Computed values

With r²SCAN, we obtain for Mg3P2Pd7 (Cmmm) an ε_2^inter(0.5 eV) of 76, an ε_2^inter(0.75 eV) of 59, an ε_2^inter(1 eV) of 47, an ε_2^inter(1.25 eV) of 32, an ε_2^inter(1.5 eV) of 28 and an ε_2^inter(2 eV) of 18. With r²SCAN, we obtain for MAB phase Mn2AlB2 (Cmmm) an ε_2^inter(0.5 eV) of 57, an ε_2^inter(0.75 eV) of 32, an ε_2^inter(1 eV) of 26, an ε_2^inter(1.25 eV) of 19, an ε_2^inter(1.5 eV) of 17 and an ε_2^inter(2 eV) of 16. Calculations on a native Se interstitial in Be3Se4Zn (P-43m) (optimal growth conditions for forming the defect) with r2SCAN with HSE06 band edges (remark: further charges may be stable) yield a defect formation energy at mid-gap of 3.21 eV. With r2SCAN+rVV10 with HSE06 band edges, we obtain for Pn-3m Cu2O(110) on R3m GeTe(11-20) a conduction band step from GeTe to Cu2O of 0.69 eV. Calculations on holes in NaAlSe2 (I4/mcm) with r2SCAN + SOC yield a S (600 K, doping 1e+18 cm⁻³) of 699 μV K⁻¹, a S (600 K, doping 1e+19 cm⁻³) of 501 μV K⁻¹, a S (600 K, doping 1e+20 cm⁻³) of 307 μV K⁻¹ and a S (600 K, doping 1e+21 cm⁻³) of 129 μV K⁻¹. With r2SCAN with HSE06's shift, we obtain for amorphous Si91Al9 oxynitride with 73% N (remark: a learned potential made the glass) a computed Tauc gap energy E_T of 4.65 eV and a refractive index at a wavelength of 633 nm of 1.912. Calculations on Ag6Ca12Ga (Im-3) with r²SCAN yield a number of interstitial electrons per formula unit of 0.53. Calculations on P4Sn (P21/c) with r2SCAN + SOC (remark: The undoped crystal's own electrons and holes change the coefficient by 10 μV/K or more up to 10²⁰ per cm³ at 300 K, up to 10²⁰ at 600 K and up to 10²¹ at 900 K, and the second set's often at heavier doping and lower temperature too. Those values, of which some even have their sign reversed, hang on the overlap, and on giving electrons and holes the same relaxation time. r2SCAN can close a real gap. HSE06 gives these bands no gap) yield a Seebeck coefficient α (undoped, direction of maximum σ, T = 300 K) of -23 μV K⁻¹, a Seebeck coefficient α (undoped, direction of maximum σ, T = 600 K) of -7 μV K⁻¹, a Seebeck coefficient α (undoped, direction of maximum σ, T = 900 K) of 10 μV K⁻¹, a 300 K undoped thermopower along the axis of second-highest σ of -26 μV K⁻¹, a 600 K undoped thermopower along the axis of second-highest σ of -22 μV K⁻¹ and a 900 K undoped thermopower along the axis of second-highest σ of -12 μV K⁻¹. With r2SCAN+rVV10, we obtain for Ir3La8SeTe4 (R-3m) a free-carrier plasma frequency of 2.25 eV, a root-mean-square Fermi velocity of 2.96 ×10⁵ m/s, a product of resistivity and mean free path of 31.3 ×10⁻¹⁶ Ω m², a minimum unscreened plasma frequency of 1.89 eV, a ħω_p (max) of 2.84 eV and an electrical resistivity times electron mean free path (ρ·λ) for transport along the best axis of 22.1 ×10⁻¹⁶ Ω m². Calculations on C6H9NO7S (P-1) with r2SCAN+rVV10 yield a hole effective mass along [010] of 4.3 m_e and an effective mass of holes at 6° to the bc-plane normal of 27 m_e. Calculations on Cu3PO4 (P-3m1) with r2SCAN + SOC (remark: The undoped crystal's own electrons and holes change the coefficient by 10 μV/K or more up to 10¹⁹ per cm³ at 600 K and up to 10²⁰ at 900 K, and the second set's often at heavier doping and lower temperature too. Those values, of which some even have their sign reversed, hang on the gap, and on giving electrons and holes the same relaxation time. r2SCAN usually makes a gap too narrow. HSE06 gives these bands a gap of 1.96 eV) yield a carrier concentration n = p in the undoped material at 600 K of 5.3e+17 per cm³ and a carrier concentration n = p in the undoped material at 900 K of 9.7e+18 per cm³. With r²SCAN, we obtain for AgCuZn2 (Fm-3m) a room-temperature resistivity of 8.0 micro-ohm cm. With r²SCAN, we obtain for O16P5V2 (P2/c) a minimum P–O interatomic distance of 1.49 Å and a minimum V–O interatomic distance of 1.88 Å. Calculations on HfMg2N4Nb (P2/m) with r²SCAN yield a Nb quadrupolar coupling constant C_Q (absolute value) of 17.7 MHz and a highest NQR transition frequency for Nb of 2.91 MHz. With HISS, we obtain for Sc7Si2Te2 (Imm2) a DOS within ~0.4 eV of E_F of 0.564 states/eV per atom. With r2SCAN with HSE06 band edges, we obtain for Sc vacancy in Cu2ScInO4 (P-3m1) (remark: further charges may be stable) an unpaired electron count at charge -2 of 1 and an unpaired electron count at charge -3 of 0.00. With r²SCAN, we obtain for As2HfScTi2 (I4mm) a Hf quadrupolar coupling constant C_Q (absolute value) of 1327 MHz, a highest NQR transition frequency for Hf of 284 MHz, a V_zz at the Ti nucleus of -2.48 ×10²¹ V/m², a quadrupole asymmetry parameter for titanium of 0.64, a Ti quadrupolar coupling constant C_Q (absolute value) of 14.8 MHz and a highest NQR transition frequency for Ti of 3.04 MHz. Calculations on ordered Ta0.5Nb2.5S4 (Pm) with GGA-PBEsol yield a DOS within ~0.4 eV of E_F of 0.394 states/eV per atom and a formation energy referenced to the P63/m phases of Nb3S4 and Ta3S4 of -2.245 meV atom⁻¹. Calculations on Al4Pd2Zn (Cmmm) with PET-OMat-S (machine-learned potential) yield an arithmetic mean of the Voigt and Reuss shear moduli of 37.52 GPa, a Young's modulus E in the Hill approximation of 101.2 GPa, a Poisson's ratio (Voigt–Reuss–Hill average) of 0.349, an isotropic aggregate V_P of 5.299 km/s, an isotropic aggregate V_S of 2.552 km/s and an elastic Debye temperature θ_D of 339.7 K. Calculations on Ga2LaNi4Zn (R-3m) with r²SCAN yield a formation energy from the elements of -0.39 eV atom⁻¹. Calculations on FMnO4S (P-1) with HSE yield a computed E_g of 2.92 eV. With r2SCAN+rVV10, we obtain for K2NaHoCl6 (P21/c) a m_e* of 11.00 m_e. Calculations on C7H4AgBrO3 (P21/c) with r2SCAN+rVV10 shifted to the HSE06 gap yield a refractive index in the long-wavelength limit of 1.90, a clamped-ion dielectric permittivity ε(∞) of 3.59, a RI at 589 nm of 1.96, a Δn (long-wavelength limit) of 0.342, a Δn at 589 nm of 0.384 and an Abbe number (ν_d) of 19. Calculations on Al2IrRh (P4/mmm) with r²SCAN yield an ε_2^inter(3 eV) of 12 and an ε_2^inter(5 eV) of 6.2.